Calculated properties

monoclinic O$_{9}$P$_{2}$Sr$_{2}$Ti (Cc)
functional: r2SCAN
E$_{form}$: -3.10 eV atom⁻¹

orthorhombic CNbZr$_{2}$ (Cmcm), +1% biaxial strain parallel to (010)
functional: r2SCAN
electronic density of states near the Fermi level (within about 0.2 eV): 0.830 states/eV per atom
energy relative to the unstrained structure: 2.963 meV atom⁻¹
average in-plane stress (tensile positive): 2.767 GPa

rhombohedral As$_{2}$CdSe$_{2}$Th$_{5}$ (R-3m)
functional: r²SCAN+rVV10
density ρ: 9.56 g/cm3
E$_{coh}$ per atom: 5.76 eV atom⁻¹
density of states at the Fermi level: 0.779 per eV per atom

orthorhombic Au$_{10}$LaSr (Pmmm)
functional: r2SCAN
mean net atomic charge of Sr from Bader analysis: 1.50 e
mean net atomic charge of La from Bader analysis: 1.79 e
mean net atomic charge of Au from Bader analysis: -0.33 e

L10 RhV
functional: r2SCAN
V-site V$_{zz}$: 1.09 ×10²¹ V/m²
(V$_{xx}$ − V$_{yy}$)/V$_{zz}$ at the V site: 0.00
magnitude of C$_{Q}$(V): 1.38 MHz
highest ν$_{NQR}$(V): 0.295 MHz
Rh-site V$_{zz}$: 5.08 ×10²¹ V/m²
(V$_{xx}$ − V$_{yy}$)/V$_{zz}$ at the Rh site: 0.00

cubic CoMnSnTi (F-43m), +3% biaxial strain parallel to (001)
functional: HSE06
lowest zone-center optical phonon frequency (negative if imaginary): 205.4 cm^-1

TlZnCrF6 (P312)
functional: r²SCAN+U
thallium 6s occupation number per atom: 1.9
DOS-weighted average of E − E$_{VBM}$ over occupied Tl 6s states: -2.04 eV
thallium 6p occupation number per atom: 0.3
DOS-weighted average of E − E$_{VBM}$ over occupied Tl 6p states: -3.86 eV
zinc 3d occupation number per atom: 10
DOS-weighted average of E − E$_{VBM}$ over occupied Zn 3d states: -4.15 eV

monoclinic IrPt$_{5}$ (C2/m), at a pressure of 16 GPa
functional: LDA
electronic density of states near the Fermi level (within about 0.2 eV): 1.491 states/eV per atom

GaNi$_{3}$Te$_{2}$, 2D sheet, 2L, θ = 180°, Te atop Te
functional: HISS
electronic density of states near the Fermi level (within about 0.2 eV): 0.374 states/eV per atom

orthorhombic ordered BaTe$_{0.25}$S$_{0.75}$ (Cmmm)
functional: r²SCAN+rVV10
remark: without LO-TO splitting
highest Γ-point phonon frequency: 208 cm^-1

monoclinic Cs$_{2}$GaInS$_{3}$Te (Cm)
functional: r²SCAN+rVV10
E$_{form}$: -1.11 eV atom⁻¹

tetragonal Fe$_{7}$GaN$_{2}$ (P4/mmm)
functional: HSE06
largest local magnetic moment (spin contribution): 3.031 μ_B